{"formula": "(13-1) Mg2Mn(PO4)2 surface", "sg": "P21/c", "case": "outermost layer O, subsurface O, O and O, from the bulk band edges", "xc": "HSE06 hybrid DFT", "CBM depth below vacuum [eV]": 2.02}
{"formula": "CuSc2O", "sg": "R3m", "case": "-3% biaxial strain in the (0001) plane", "xc": "SevenNet-0 (machine-learned potential)", "energy relative to the unstrained structure [meV atom⁻¹]": 16.98, "avg. in-plane stress (+ = tension) [GPa]": -7.327}